DFT (r2SCAN) gives La2ScVS6 [P21/c] a vibrational entropy (50 K) of 28 J/(mol K), a vibrational entropy (100 K) of 93 J/(mol K), a vibrational entropy (200 K) of 215 J/(mol K), a vibrational entropy (298 K) of 303 J/(mol K), a vibrational entropy (600 K) of 469 J/(mol K) and a vibrational entropy (1000 K) of 595 J/(mol K).
PBEsol+DMFT predicts that the rhombohedral NiPt3 (11-20) surface [R-3m] (4.1 Å thick film) has an electronic heat capacity coefficient γ of 39.120 mJ/(mol K²).
DFT (r2SCAN) predicts that RbPtWO6 [Imma] has an energy above hull of 82 meV/atom, a cohesive energy of 5.08 eV/atom, a states at Fermi level of 0.29 per eV per atom, an unenhanced Sommerfeld coefficient of 6.21 mJ/(mol K²), a density of 7.04 g/cm³ and a formation energy with spin-orbit coupling of -1.603 eV/atom.
DFT (r2SCAN) predicts that SrPt2AlGe [P4/nmm] has an energy above hull of 78 meV/atom, a cohesive energy of 5.09 eV/atom, a states at Fermi level of 0.54 per eV per atom, an unenhanced Sommerfeld coefficient of 6.35 mJ/(mol K²), a density of 9.77 g/cm³ and a formation energy with spin-orbit coupling of -0.945 eV/atom.
r2SCAN+rVV10 predicts that monoclinic Ag4Cl6F [C2] has an energy above hull of 56 meV/atom, a cohesive energy of 2.61 eV/atom, a states at Fermi level of 0.52 per eV per atom, an unenhanced Sommerfeld coefficient of 13.4 mJ/(mol K²) and a density of 4.30 g/cm³.
DFT-PBEsol gives rhombohedral Ga2AsSb [R-3m] a lowest optical phonon at the zone centre (negative if imaginary) of 77.16 cm⁻¹, a mean linear thermal expansion coefficient at 300 K of 20.03 10⁻⁶/K, a mean Grüneisen parameter at 300 K of 2.193, a heat capacity at constant pressure at 300 K of 102.52 J/(mol K) and an entropy at 298.15 K of 177.88 J/(mol K).
r2SCAN+rVV10 predicts that Y4CO [P2/m] has an energy above hull of 70 meV/atom, a cohesive energy of 5.92 eV/atom, a states at Fermi level of 0.66 per eV per atom, an unenhanced Sommerfeld coefficient of 9.30 mJ/(mol K²) and a density of 4.96 g/cm³.
DFT (r2SCAN) gives CrPd15Cu4 [P4/mmm] an energy above hull of 4 meV/atom, a cohesive energy of 4.11 eV/atom, a states at Fermi level of 1.18 per eV per atom, an unenhanced Sommerfeld coefficient of 55.4 mJ/(mol K²) and a density of 11.09 g/cm³.
DFT (r2SCAN) gives orthorhombic CuLa4N2 [Cmcm] an energy above hull of 86 meV/atom, a cohesive energy of 5.03 eV/atom, a states at Fermi level of 0.61 per eV per atom, an unenhanced Sommerfeld coefficient of 10.15 mJ/(mol K²) and a density of 6.66 g/cm³.
DFT (r2SCAN) predicts that CaMgGe2O6 [C2/c] has an isochoric heat capacity (50 K) of 22 J/(mol K), an isochoric heat capacity (100 K) of 71 J/(mol K), an isochoric heat capacity (200 K) of 143 J/(mol K), an isochoric heat capacity (298 K) of 183 J/(mol K), an isochoric heat capacity (600 K) of 227 J/(mol K) and an isochoric heat capacity (1000 K) of 241 J/(mol K).
r2SCAN+rVV10 predicts that monoclinic ZrCaK2Se4 [P2/m] has an isochoric heat capacity (50 K) of 72.0 J/(mol K), an isochoric heat capacity (100 K) of 143.2 J/(mol K), an isochoric heat capacity (200 K) of 182.4 J/(mol K), an isochoric heat capacity (298 K) of 191.2 J/(mol K), an isochoric heat capacity (600 K) of 197.6 J/(mol K) and an isochoric heat capacity (1000 K) of 199.2 J/(mol K).
DFT (r2SCAN) gives amorphous Mo58Cu23Zr19 (remark: a learned potential made the glass) a vibrational entropy at 300 K of 4.20 k_B per atom and a zero-point energy of 29.5 meV/atom.
DFT (r2SCAN) gives Ba4Cu3ScO9 [Pm-3n] an isochoric heat capacity (50 K) of 68 J/(mol K), an isochoric heat capacity (100 K) of 180 J/(mol K), an isochoric heat capacity (200 K) of 309 J/(mol K), an isochoric heat capacity (298 K) of 360 J/(mol K), an isochoric heat capacity (600 K) of 406 J/(mol K) and an isochoric heat capacity (1000 K) of 416 J/(mol K).
r2SCAN, harmonic, at constant volume gives cubic MgPb15Te16 [Im-3m] a harmonic heat capacity at 298 K by r2SCAN of 790 J/(mol K).
r2SCAN+rVV10 gives triclinic As2Te3O11 [P-1] a vibrational entropy (50 K) of 32 J/(mol K), a vibrational entropy (100 K) of 96 J/(mol K), a vibrational entropy (200 K) of 224 J/(mol K), a vibrational entropy (298 K) of 331 J/(mol K), a vibrational entropy (600 K) of 565 J/(mol K) and a vibrational entropy (1000 K) of 757 J/(mol K).
DFT (r2SCAN) gives tetragonal Cu2NaRb2F7 [I4/mmm] an energy above hull of 73 meV/atom, a cohesive energy of 3.78 eV/atom, a states at Fermi level of 0.15 per eV per atom, an unenhanced Sommerfeld coefficient of 4.3 mJ/(mol K²) and a density of 4.30 g/cm³.
PBEsol+DMFT gives V2Cu [Fmmm] an electronic heat capacity coefficient γ of 7.545 mJ/(mol K²).
r2SCAN+rVV10 gives trigonal Cs3As2Cl9 [P-3m1] a vibrational entropy (50 K) of 111 J/(mol K), a vibrational entropy (100 K) of 260 J/(mol K), a vibrational entropy (200 K) of 465 J/(mol K), a vibrational entropy (298 K) of 596 J/(mol K), a vibrational entropy (600 K) of 836 J/(mol K) and a vibrational entropy (1000 K) of 1012 J/(mol K).
DFT (r2SCAN) gives doubly substituted AuSn4 (Au → Co at 1 of 4 Au sites, Sn → Pb at 6 of 16 Sn sites) a volume change on forming from the elements of -0.593 %, a heat of formation of -0.0408 eV/atom and an energy above competing phases of 0.037 eV/atom.
DFT (r2SCAN) predicts that tetragonal PbGa2MgN4 [I-42m] has a lowest optical phonon at the zone centre (negative if imaginary) of 139.7 cm⁻¹, a mean linear thermal expansion coefficient at 300 K of 4.155 10⁻⁶/K, a mean Grüneisen parameter at 300 K of 0.801, a heat capacity at constant pressure at 300 K of 147.68 J/(mol K) and an entropy at 298.15 K of 147.04 J/(mol K).
a learned potential, harmonic, on a structure that the potential relaxed and DFT didn't gives orthorhombic NO2F (nitryl fluoride) [Cmcm] a ratio of the lowest phonon gap's upper edge to its lower (1 if there is no gap) by a learned potential of 1.18, a zero-point energy by a learned potential of 97.0 meV per atom and a vibrational entropy at 298 K by a learned potential of 115.2 J/(mol K).
PBEsol+DMFT predicts that Ru3Pt2Ni [P3m1] has an electronic heat capacity coefficient γ of 24.228 mJ/(mol K²).
PBEsol+DMFT gives orthorhombic Zn10PdNi [Imm2] an electronic heat capacity coefficient γ of 8.60 mJ/(mol K²).
r2SCAN+U predicts that Sr2ErMoO6 [P21/c] has an isochoric heat capacity (50 K) of 43 J/(mol K), an isochoric heat capacity (100 K) of 103 J/(mol K), an isochoric heat capacity (200 K) of 172 J/(mol K), an isochoric heat capacity (298 K) of 205 J/(mol K), an isochoric heat capacity (600 K) of 236 J/(mol K) and an isochoric heat capacity (1000 K) of 244 J/(mol K).